Calculated properties

wurtzite gallium monoarsenide (10-10), t_film = 17.5 Å by DFT (LDA) (remark: doubtful: it includes the strain energy of another functional's geometry) → surface energy 0.7 J/m2 [observed: GaAs (F-43m): surface energy 0.76 J/m² ((110) face, fracture surface energy)]